Calculated properties

compound & symmetry & functional & result \\
\hline
Li2BiSbTe4 & Pmma & LDA & cell volume V 449.9 Å³; number of formula units Z 2 \\
FrKCl2 & R-3m & PBEsol & cell volume V (hexagonal axes) 438.8 Å³; number of formula units Z 3 \\